DFT results

Hf3SnSi4O16 (P-4m2) was studied in r2SCAN, where its total spin moment equals 0.00 μB/formula unit.
Within r2SCAN, SnCa$_2$SiO$_4$I$_2$ (P$\bar{1}$) is found to have a total spin moment of 0.00 μB/formula unit.
L12 MnPt3 (Pm-3m) was studied in LDA, where its total spin moment equals 4.08 μB/formula unit.
Within r2SCAN, Li$_2$CoSO$_4$F$_2$ (P$\bar{1}$) is found to have a total spin moment of 0.00 μB/formula unit.
Within r2SCAN, Co$_4$RbO$_8$ (P6$_3$/mmc) (remark: the magnetic order is undecided) is found to have a total spin moment of 1.00 μB/formula unit.
Mg2Au3TaO6 (C2/m) was studied in HSE06, where its total spin moment equals 0.00 μB/formula unit.
HfFeAl (Amm2) was studied in r2SCAN (remark: the magnetic order is undecided), where its total spin moment equals 0.00 μB/formula unit.
IrSrO$_4$ (Pbcm) was studied in r2SCAN, where its total spin moment equals 0.00 μB/formula unit.
Within r2SCAN, PrB$_2$C$_2$ (P4/mbm) (remark: 4f moments left out) is found to have a total spin moment of 0.00 μB/formula unit.
InMgSbTe (Pca2$_1$) was studied in r²SCAN+rVV10, where its total spin moment equals 0.00 μB/formula unit.
Within PBEsol, Co$_2$SmN$_2$ (I4/mmm) (remark: 4f moments left out) is found to have a total spin moment of 0.00 μB/formula unit.
Within r2SCAN, MnTeO4 (Cm) is found to have a total spin moment of 4.43 μB/formula unit.
Within optPBE-vdW, CdMnSe$_2$ (R$\bar{3}$m) (remark: another spin order may be lower) is found to have a total spin moment of 2.93 μB/formula unit.
NaInSe2 (R-3m) was studied in r²SCAN+rVV10, where its total spin moment equals 0.00 μB/formula unit.
Within r²SCAN+D4, bismuth(III) sulfide (Bi$_2$S$_3$) (P$\bar{3}$m1) is found to have a total spin moment of 0.00 μB/formula unit.
Within PBE, Ni$_6$Co$_6$YB$_6$ (R$\bar{3}$m) (remark: another spin order may be lower) is found to have a total spin moment of 0.93 μB/formula unit.
Within r2SCAN, SmLaSiO$_5$ (C2/c) (remark: 4f moments left out) is found to have a total spin moment of 0.00 μB/formula unit.
Within LDA, VSn2Se6 (P-3m1) (remark: another spin order may be lower) is found to have a total spin moment of 1.20 μB/formula unit.
La2SbH3 (P-3m1) was studied in HSEsol, where its total spin moment equals 0.00 μB/formula unit.
MgO (F-43m) was studied in r2SCAN, where its total spin moment equals 0.00 μB/formula unit.
Within HSE03, tetragonal diiron boride is found to have a total spin moment of 5.33 μB/formula unit.
Within r2SCAN, V$_2$CdCu$_5$O$_{12}$ (Pn$\bar{3}$) is found to have a total spin moment of 1.0 μB/formula unit.
Co2TiSi (Fm-3m) was studied in optB88-vdW, where its total spin moment equals 2.0 μB/formula unit.
Within r2SCAN, Al$_8$NiFe$_4$ (I4mm) is found to have a total spin moment of 0.00 μB/formula unit.